First-principles data

Crystal; Space group; Method; Result
ScNiGa3; Pnma, No. 62; DFT-r2SCAN; "energy above the ground-state hull 33 meV/atom; cohesive energy E_c 3.99 eV atom⁻¹; DOS(E_F) 0.39 per eV per atom; unrenormalised electronic heat capacity coefficient 4.65 mJ/(mol K²); volumetric mass density 6.55 g/cm³"
TiFeSi2; Immm; DFT-r2SCAN; "energy above the ground-state hull 0.0 meV/atom; cohesive energy E_c 5.24 eV atom⁻¹; DOS(E_F) 0.43 per eV per atom; unrenormalised electronic heat capacity coefficient 4.04 mJ/(mol K²); volumetric mass density 5.21 g/cm³"
Ba3Ag2Al7; R-3m; DFT-r2SCAN; "energy above the ground-state hull 60 meV/atom; cohesive energy E_c 3.32 eV atom⁻¹; DOS(E_F) 0.43 per eV per atom; unrenormalised electronic heat capacity coefficient 12.1 mJ/(mol K²); volumetric mass density 4.77 g/cm³"
RuGa; C2/m, No. 12; DFT-r2SCAN; "energy above the ground-state hull 67 meV/atom; cohesive energy E_c 4.83 eV atom⁻¹; DOS(E_F) 0.37 per eV per atom; unrenormalised electronic heat capacity coefficient 1.72 mJ/(mol K²); volumetric mass density 10.24 g/cm³"
ThCu2Si2; I4/mmm; DFT-r2SCAN; "energy above the ground-state hull 0.0 meV/atom; cohesive energy E_c 5.21 eV atom⁻¹; DOS(E_F) 0.27 per eV per atom; unrenormalised electronic heat capacity coefficient 3.15 mJ/(mol K²); volumetric mass density 8.35 g/cm³; energy of formation including the spin-orbit interaction -0.596 eV atom⁻¹"
NbV2Pt8; C2/m; DFT-r2SCAN; "energy above the ground-state hull 36 meV/atom; cohesive energy E_c 6.15 eV atom⁻¹; DOS(E_F) 0.79 per eV per atom; unrenormalised electronic heat capacity coefficient 20.6 mJ/(mol K²); volumetric mass density 17.57 g/cm³; energy of formation including the spin-orbit interaction -0.569 eV atom⁻¹"
RhPdGe; Pnma, No. 62; DFT-r2SCAN; "energy above the ground-state hull 0.0 meV/atom; cohesive energy E_c 4.99 eV atom⁻¹; DOS(E_F) 0.47 per eV per atom; unrenormalised electronic heat capacity coefficient 3.30 mJ/(mol K²); volumetric mass density 10.67 g/cm³"
Zr3SiC2; P63/mmc; DFT-r2SCAN; "energy above the ground-state hull 76 meV/atom; cohesive energy E_c 7.08 eV atom⁻¹; DOS(E_F) 0.28 per eV per atom; unrenormalised electronic heat capacity coefficient 4.02 mJ/(mol K²); volumetric mass density 5.93 g/cm³"
Au5Si2Te7; C2, No. 5; r²SCAN+rVV10; "energy above the ground-state hull 95 meV/atom; cohesive energy E_c 3.29 eV atom⁻¹; DOS(E_F) 0.32 per eV per atom; unrenormalised electronic heat capacity coefficient 10.5 mJ/(mol K²); volumetric mass density 7.91 g/cm³; energy of formation including the spin-orbit interaction 0.025 eV atom⁻¹"
Sr2CaPt7B2; R-3m, No. 166; DFT-r2SCAN; "energy above the ground-state hull 0.0 meV/atom; cohesive energy E_c 5.71 eV atom⁻¹; DOS(E_F) 0.17 per eV per atom; unrenormalised electronic heat capacity coefficient 4.8 mJ/(mol K²); volumetric mass density 12.96 g/cm³; energy of formation including the spin-orbit interaction -0.857 eV atom⁻¹"
Sc4MgIn5; P4/mmm, No. 123; DFT-r2SCAN; "energy above the ground-state hull 51 meV/atom; cohesive energy E_c 3.44 eV atom⁻¹; DOS(E_F) 0.60 per eV per atom; unrenormalised electronic heat capacity coefficient 14.1 mJ/(mol K²); volumetric mass density 5.79 g/cm³"
Tm6RuO12; R-3, No. 148; DFT-r2SCAN; "energy above the ground-state hull 5 meV/atom; DOS(E_F) 0.17 per eV per atom; unrenormalised electronic heat capacity coefficient 7.6 mJ/(mol K²); volumetric mass density 8.98 g/cm³; M_tot (excl. 4f) 2 μB per formula unit"